Calculated properties

Q: What does DFT-r2SCAN give for tetragonal Ti2Ni (space group I4/mcm, No. 140)?
A: The wavelength at the reflectance minimum is 420 nm and the reflectivity at the dip wavelength is 48 %.